According to r2SCAN+rVV10, PdRuF<sub>7</sub> in P2<sub>1</sub>/m has a total spin moment per formula unit of 0.00 μB.
At the r²SCAN level, PtF<sub>2</sub> in P2<sub>1</sub>/c shows a total spin moment per formula unit of 0.00 μB.
According to r²SCAN, Nb<sub>2</sub>VAu<sub>9</sub> in P-3m1 (remark: another spin order may be lower) has a total spin moment per formula unit of 8.74 μB.
According to r2SCAN+rVV10, Ca<sub>2</sub>SBr<sub>2</sub> in P-3m1 has a total spin moment per formula unit of 0.00 μB.
According to r²SCAN, UAl in Cmcm has a total spin moment per formula unit of 0.00 μB.
According to r2SCAN+U, La18Ni12O41 in Cm has a total spin moment per formula unit of 0.00 μB.
According to r²SCAN, Nb3VO8 in P-4m2 has a total spin moment per formula unit of 0.29 μB.
At the r²SCAN level, CuSc<sub>7</sub>O<sub>12</sub> in R3 (remark: the magnetic order is undecided) shows a total spin moment per formula unit of 2.0 μB.
According to r²SCAN, SrPa<sub>2</sub>PuO<sub>8</sub> in I-4m2 has a total spin moment per formula unit of 4.00 μB.
At the r²SCAN level, CuHfF<sub>2</sub> in P2/c (remark: the magnetic order is undecided) shows a total spin moment per formula unit of 0.09 μB.
At the r2SCAN+U level, Ba<sub>3</sub>CePu<sub>2</sub>O<sub>9</sub> in P-3m1 shows a total spin moment per formula unit of 0.00 μB.
At the r²SCAN level, Na<sub>4</sub>SrLa<sub>3</sub>V<sub>6</sub>W<sub>2</sub>O<sub>24</sub> in C2 (remark: the magnetic order is undecided) shows a total spin moment per formula unit of 2.69 μB.
At the r2SCAN+U level, ilmenite-type NiMnO<sub>3</sub> shows a total spin moment per formula unit of 1.0 μB.
According to r2SCAN+rVV10, CaGeN in P4/nmm has a total spin moment per formula unit of 0.00 μB.
According to r²SCAN, Ti<sub>2</sub>Ru<sub>2</sub>Si in P2<sub>1</sub>/m has a total spin moment per formula unit of 0.00 μB.
According to GGA-PBE, Y<sub>2</sub>MgGe<sub>2</sub> in P4/mbm has a total spin moment per formula unit of 0.00 μB.
According to r²SCAN, NaNO<sub>3</sub> in P6<sub>3</sub>/mmc has a total spin moment per formula unit of 0.00 μB.
At the r2SCAN+rVV10 level, CsPbF<sub>3</sub> in Pnma shows a total spin moment per formula unit of 0.00 μB.
According to r²SCAN, FePtNi<sub>2</sub> in F222 (remark: another spin order may be lower) has a total spin moment per formula unit of 5.01 μB.
At the r²SCAN level, orthorhombic Ba₂TmCu₃O₇ in No. 47 (remark: 4f moments left out) shows a total spin moment per formula unit of 0.00 μB.
At the HSE level, Eu<sub>3</sub>CdO<sub>4</sub> in Pm-3m (remark: another spin order may be lower) shows a total spin moment per formula unit of 20.84 μB.
According to GGA-PBEsol, Mn2Co2AlIn3 in Fmmm (remark: another spin order may be lower) has a total spin moment per formula unit of 7.35 μB.
According to LDA, CrFe<sub>3</sub>Ge<sub>8</sub> in C222 (remark: another spin order may be lower) has a total spin moment per formula unit of 3.51 μB.
At the r2SCAN+U level, Sr<sub>2</sub>MnGaO<sub>5</sub> in P4/nmm shows a total spin moment per formula unit of 0.00 μB.
According to r2SCAN+U, V2(PO4)3 in P21/c has a total spin moment per formula unit of 1.00 μB.
According to r2SCAN+rVV10, Li<sub>2</sub>PdAt<sub>6</sub> in P-31m has a total spin moment per formula unit of 0.00 μB.
According to r2SCAN+rVV10, Rb<sub>3</sub>InPu<sub>3</sub>S<sub>8</sub> in R-3m has a total spin moment per formula unit of 14.00 μB.
According to r2SCAN+rVV10, simmonsite Na<sub>2</sub>LiAlF<sub>6</sub> has a total spin moment per formula unit of 0.00 μB.
At the r2SCAN+rVV10 level, Al2O2BrCl in Pmm2 shows a total spin moment per formula unit of 0.00 μB.
According to PBE+U, NaGdTiO<sub>4</sub> in Pbcm (remark: other calculations of this phase find no net moment) has a total spin moment per formula unit of 7.0 μB.
At the r²SCAN level, SrMgB<sub>2</sub>O<sub>5</sub> in P1 shows a total spin moment per formula unit of 0.00 μB.
At the GGA-PBE level, Y2Co2AlAs in P4mm (remark: another spin order may be lower) shows a total spin moment per formula unit of 0.59 μB.